DFT results

Si₈BC₈P (P3m1) was studied in r²SCAN+rVV10, where its shear modulus μ equals 193 GPa and its Young's modulus equals 449 GPa.
Within r2SCAN, Y₂Pd₃Al₉ (C2/c) is found to have a shear modulus μ of 71.4 GPa, a Young's modulus of 177 GPa, a Poisson coefficient of 0.24, a crystallographic density D_x of 5.17 g/cc and a K of 112 GPa.
Within r2SCAN, MoPt₁₂Ga₃ (P4/mmm) is found to have a shear modulus μ of 81.9 GPa, a Young's modulus of 221 GPa, a Poisson coefficient of 0.35, a crystallographic density D_x of 18.3 g/cc, a K of 243 GPa and a universal elastic anisotropy index of 0.14.
Within PBEsol, Hf₆N₅ (C2/m) is found to have a shear modulus μ of 136 GPa and a Young's modulus of 346 GPa.
Within r²SCAN+U, MnSnVF6 (P-31c) is found to have a shear modulus μ of 18.6 GPa, a Young's modulus of 51.1 GPa, a Poisson coefficient of 0.38, a crystallographic density D_x of 4.20 g/cc, a K of 65.8 GPa and a universal elastic anisotropy index of 1.5.
Sc₂Mg₈Ag (P4/mmm) was studied in r2SCAN, where its shear modulus μ equals 26.1 GPa, its Young's modulus equals 66.0 GPa, its Poisson coefficient equals 0.26, its crystallographic density D_x equals 2.61 g/cc, its K equals 46.5 GPa and its universal elastic anisotropy index equals 1.8.
SnTa₂MoSe₃S₃ (P1̄) was studied in r2SCAN, where its shear modulus μ equals 44 GPa and its Young's modulus equals 108 GPa.
Hf15NbC8N8 (P1) was studied in r2SCAN, where its shear modulus μ equals 196 GPa and its Young's modulus equals 472 GPa.
Within r2SCAN, Rb5SiO4(OH) (C2/m) is found to have a shear modulus μ of 14.3 GPa, a Young's modulus of 37.5 GPa, a Poisson coefficient of 0.31, a crystallographic density D_x of 3.90 g/cc, a K of 32.4 GPa and a universal elastic anisotropy index of 0.34.
MnNbTe (F-43m) was studied in r²SCAN+rVV10, where its shear modulus μ equals 84 GPa and its Young's modulus equals 218 GPa.
Pb₂₇AuTi₂O₃₃ (P1) was studied in r²SCAN+rVV10, where its shear modulus μ equals 19 GPa and its Young's modulus equals 49 GPa.
Within r2SCAN, Ca₃Pd₄Si₂ (C2/m) is found to have a shear modulus μ of 26.4 GPa, a Young's modulus of 71.4 GPa, a Poisson coefficient of 0.35, a crystallographic density D_x of 5.48 g/cc, a K of 77.1 GPa and a universal elastic anisotropy index of 1.1.
YbPo (Fm3̄m) was studied in r2SCAN, where its shear modulus μ equals 26 GPa and its Young's modulus equals 63 GPa.
Ti₂NiPd₅ (Cmcm) was studied in r2SCAN, where its shear modulus μ equals 91 GPa and its Young's modulus equals 237 GPa.
Within r2SCAN, Ti6VTe2 (P-62m) is found to have a shear modulus μ of 48.5 GPa, a Young's modulus of 127 GPa, a Poisson coefficient of 0.31, a crystallographic density D_x of 6.08 g/cc, a K of 112 GPa and a universal elastic anisotropy index of 0.50.
Within r2SCAN, CaCoN (P4/mmm) is found to have a shear modulus μ of 61.0 GPa, a Young's modulus of 153 GPa, a Poisson coefficient of 0.25, a crystallographic density D_x of 4.16 g/cc, a K of 93.7 GPa and a universal elastic anisotropy index of 2.8.
Within r2SCAN, InS (R-3m) is found to have a shear modulus μ of 22 GPa and a Young's modulus of 58 GPa.
LaScMnGe₂ (I4̄m2) was studied in r2SCAN, where its shear modulus μ equals 55.7 GPa, its Young's modulus equals 135 GPa, its Poisson coefficient equals 0.21, its crystallographic density D_x equals 5.85 g/cc, its K equals 77.0 GPa and its universal elastic anisotropy index equals 0.05.
Within r²SCAN+U, NiNb₃(PO₄)₆ (P1) is found to have a shear modulus μ of 31.1 GPa, a Young's modulus of 78.6 GPa, a Poisson coefficient of 0.27, a crystallographic density D_x of 3.22 g/cc, a K of 55.3 GPa and a universal elastic anisotropy index of 2.1.
Gd₆IrO₁₂ (R3̄) was studied in r2SCAN, where its shear modulus μ equals 66.6 GPa, its Young's modulus equals 174 GPa, its Poisson coefficient equals 0.30, its crystallographic density D_x equals 8.24 g/cc, its K equals 148 GPa and its universal elastic anisotropy index equals 0.05.
Ti₂Rh₉Ir (P4/mmm) was studied in r2SCAN, where its shear modulus μ equals 153 GPa, its Young's modulus equals 385 GPa, its Poisson coefficient equals 0.26, its crystallographic density D_x equals 12.1 g/cc, its K equals 268 GPa and its universal elastic anisotropy index equals 0.30.
gamma′-Fe₃PdN was studied in r2SCAN, where its shear modulus μ equals 47.1 GPa, its Young's modulus equals 131 GPa, its Poisson coefficient equals 0.39, its crystallographic density D_x equals 8.41 g/cc, its K equals 206 GPa and its universal elastic anisotropy index equals 0.18.
Within r2SCAN, TiRu₃Be₈ (P3m1) is found to have a shear modulus μ of 144 GPa and a Young's modulus of 347 GPa.
BaRh6Sb4 (P-6m2) was studied in r2SCAN, where its shear modulus μ equals 53.5 GPa, its Young's modulus equals 143 GPa, its Poisson coefficient equals 0.34, its crystallographic density D_x equals 9.95 g/cc, its K equals 149 GPa and its universal elastic anisotropy index equals 0.02.